DFT results

1. ScIn<sub>3</sub>S<sub>6</sub> [R3], conduction-band electrons: HSE06 + SOC S (600 K, doping 1e+18 cm⁻³) -428 uV/K, S (600 K, doping 1e+19 cm⁻³) -246 uV/K, S (600 K, doping 1e+20 cm⁻³) -125 uV/K, S (600 K, doping 1e+21 cm⁻³) -64 uV/K
2. PbSn<sub>4</sub>S<sub>5</sub> [C2/m], on the lattice of PbSn4Se5: DFT-PBEsol computed bandgap 0.0 eV
3. NbMoGe4 [C2/m]: DFT-r2SCAN mean atomic volume 16 A^3/atom
4. BaScMg<sub>4</sub> [F-43m]: DFT-r2SCAN average Bader volume of Ba 31.0 Å^3, average Bader volume of Sc 24.6 Å^3, average Bader volume of Mg 28.1 Å^3
5. NaTl<sub>2</sub>WF<sub>6</sub> [C2/m]: r²SCAN+U shifted to the HSE06 gap long-wavelength refractive index 1.82, ε<sub>inf</sub> 3.30, index of refraction at 589 nm 1.87, birefringence in the long-wavelength limit 0.001, 589 nm birefringence 0.002, photon energy at which the direct absorption coefficient reaches 1 μm⁻¹ 4.55 eV
6. Ru6Pt [R-3m], (11-20) surface, 5.4 Å film: DFT-HSE06 E<sub>vac</sub> − E<sub>F</sub> 4.8 eV
7. Ca<sub>4</sub>As<sub>2</sub>O(001) (I4/mmm) with a ScAlN<sub>2</sub>(010) (Pmc2<sub>1</sub>) [wurtzite (10-10)] overlayer: r²SCAN+rVV10 with HSE06 band edges VBO (film − the substrate) -1.93 eV, CBO (film − the substrate) 0.42 eV
8. C<sub>14</sub>H<sub>13</sub>N<sub>3</sub>OS [P-1]: r²SCAN + SOC spin splitting of the valence band 0.00 meV, VB spin-splitting coefficient α 0.00 eV Å, CB spin splitting 0.00 meV, SOC-induced spin-splitting parameter α (conduction band) 0.00 eV Å
9. K<sub>3</sub>PoF [Pm-3m]: DFT-HSE06 computed bandgap 2.7 eV
10. InSbO<sub>2</sub> [P6<sub>3</sub>/mmc]: DFT-r2SCAN lowest optical-branch frequency at the BZ center (negative for an imaginary mode) 41.57 cm⁻¹
11. Ba<sub>2</sub>Ge [Fm-3m]: DFT-r2SCAN E above hull 37 meV/atom, atomisation energy per atom 3.25 eV atom⁻¹, theoretical density 4.47 g/cm³
12. amorphous 68.4HfO<sub>2</sub>·25Al<sub>2</sub>O<sub>3</sub>·6.6Lu<sub>2</sub>O<sub>3</sub>: r²SCAN+rVV10 (remark: a learned potential made the glass) density (d) 7.459 g/cm³, E 149.711 GPa, ⟨CN_cation⟩ 5.695, mean bond length ⟨d⟩ 2.034 Å, energy of formation ΔE<sub>f</sub> -3.551 eV atom⁻¹